Calculated properties

tetragonal magnesium cyanamide in I-42d | r2SCAN+rVV10 | cell volume V 432.0 Å³ | number of atoms in the cell 32